{"compound": "La-Au-In compound La₃AuIn₂", "space_group": "P4/mmm", "method": "DFT (r2SCAN)", "N_5d(E_F) of La in states/(eV·La atom)": 0.99, "N_4f(E_F) of La in states/(eV·La atom)": 0.10, "N_5d(E_F) of Au in states/(eV·Au atom)": 0.11, "N_5s(E_F) of In in states/(eV·In atom)": 0.038, "N_5p(E_F) of In in states/(eV·In atom)": 0.39}
{"compound": "K2MoOCl5", "space_group": "I4mm", "method": "r²SCAN+U+rVV10", "formation enthalpy [eV per atom]": -1.7}
{"compound": "strontium copper gallium fluoride (SrCu₂GaF₈)", "space_group": "P1̄", "method": "r²SCAN+U", "number of electrons in occupied 2p states per F atom": 5.7, "fluorine 2p band centre (filled states only, Fermi level at zero) [eV]": -5.70}
{"compound": "Ga2Se5", "space_group": "C2/m", "method": "HSE06 with independent particles, at long wavelengths", "HSE06 independent-particle birefringence in the long-wavelength limit": 0.851, "zero-frequency refractive index n(0) from HSE06 bands in the IPA": 2.89}
{"compound": "Sr3Ta2O8", "space_group": "C2/c", "method": "DFT (r2SCAN)", "high-frequency dielectric constant": 3.51, "ionic permittivity": 7.05, "index of refraction (n)": 1.87, "birefringence δ": 0.051, "normal-incidence reflectivity from ε_∞": 0.093, "optical polarizability [Å³ per formula unit]": 21.6}
{"compound": "RbTlBr2", "space_group": "P4/mmm", "method": "r²SCAN+rVV10", "modulus of elasticity in shear [GPa]": 12.5, "elastic modulus [GPa]": 31.9, "lateral contraction ratio ν": 0.28, "mass density [g/cm³]": 5.82, "incompressibility K [GPa]": 23.7, "universal elastic anisotropy index": 0.16}
{"compound": "potassium indium telluride (K₂InTe₂)", "space_group": "Cmc2₁", "method": "r²SCAN+rVV10", "reflection dip wavelength λ_dip [nm]": 710, "reflectance at the local minimum of the reflection spectrum [%]": 21}
{"compound": "YAu3Ga3", "space_group": "P21/m", "method": "DFT (r2SCAN)", "C46 [GPa]": 6.9}
{"compound": "C₁₀H₁₂ClN₃O₃S", "space_group": "Cc", "method": "r²SCAN+rVV10", "mean Bader charge on carbon atoms [e]": 0.16, "mean Bader charge on hydrogen atoms [e]": 0.23, "mean Bader charge on oxygen atoms [e]": -1.18, "mean Bader charge on nitrogen atoms [e]": -1.09, "mean Bader charge on sulfur atoms [e]": 3.17, "mean Bader charge on chlorine atoms [e]": -0.75}
{"compound": "Sc₆CSe₃", "space_group": "P2₁/c", "method": "DFT (r2SCAN)", "N_3d(E_F) of Sc in states/(eV·Sc atom)": 0.91, "N_2p(E_F) of C in states/(eV·C atom)": 0.12, "N_4p(E_F) of Se in states/(eV·Se atom)": 0.067}
{"compound": "cerium ruthenium silicide (CeRu₂Si₂)", "space_group": "I4/mmm", "method": "PBE0", "remark": "in its own antiferromagnetic order", "magnetic moment [μB per atom]": 0.0}
{"compound": "copper hafnium selenide (Cu₃HfSe₄)", "space_group": "P4̄3m", "method": "DFT (r2SCAN)", "CIE L*": 48, "CIELAB a*": 1, "CIELAB b*": -12, "chroma (C*_ab)": 13}
{"compound": "Zr3SnB", "space_group": "Cmcm", "method": "DFT (r2SCAN)", "C44 [GPa]": 82.6, "C55 [GPa]": 86.3, "C66 [GPa]": 98.7}
{"compound": "rubidium beryllium scandium sulfide (RbBeScS₃)", "space_group": "Cmcm", "method": "DFT (r2SCAN)", "a-axis hole effective mass [m₀]": 0.28, "c-axis hole mass m_h,c [m₀]": 2.1, "hole mass along the b-axis [m₀]": 9.8}
{"compound": "thallium manganese bromide (Tl₂MnBr₄)", "space_group": "P2₁/m", "method": "r²SCAN+U+rVV10", "valence-band separation E_v1 − E_v2 within the VBM spin channel [eV]": 0.00}
{"compound": "Ca2LaZn9", "space_group": "R-3m", "method": "DFT (r2SCAN)", "ρλ figure of merit along the worst transport axis [×10⁻¹⁶ Ω m²]": 20.3}
{"compound": "Cd₂Zn₄S₅Se", "space_group": "R3m", "method": "hybrid DFT (HSE06)", "V/N [A^3/atom]": 22}
{"compound": "rubidium lead oxide (Rb₂Pb₂O₃)", "space_group": "I2₁3", "method": "r²SCAN+rVV10", "mass density [g/cm³]": 6.46, "E_compound − E_competing phases [meV per atom]": -55, "cohesive energy [eV per atom]": 3.74}
{"compound": "bixbyite Dy₂O₃", "method": "SCAN", "mass density [g/cm³]": 8.44, "lab value": "density = 8.157 g/cm³ (cubic)"}
{"compound": "Ba2Ca2SbAsO", "space_group": "I4mm", "method": "r²SCAN+rVV10", "energy above the hull (EAH) [meV per atom]": 8, "cohesive energy [eV per atom]": 4.46, "mass density [g/cm³]": 4.75, "formation energy per atom including spin-orbit coupling [eV per atom]": -1.952}
{"compound": "PbH₂S₂", "space_group": "P3̄m1", "method": "DFT (LDA)", "VRH shear modulus G [GPa]": 6.75, "Hill-averaged Young's modulus [GPa]": 18.44, "elastic stiffness constant C11 [GPa]": 37.02, "elastic stiffness constant C12 [GPa]": 26.50, "elastic stiffness constant C13 [GPa]": 16.15}
{"compound": "barium tungsten oxide (Ba₃W₂O₉)", "space_group": "R3̄c", "system": "Ba 3d5/2 core level", "method": "hybrid DFT (HSE06)", "E_B measured from E_VBM [eV]": 773.48}
{"compound": "Mg9Ni6Ga4O21", "space_group": "P-1", "method": "r²SCAN+U", "remark": "the magnetic order is undecided", "magnetic moment [μB per atom]": 0.1}
{"compound": "zinc manganese oxide (Zn₂Mn₃O₈)", "space_group": "Pmn2₁", "method": "r²SCAN+U", "conduction-band effective mass [m₀]": 1.80}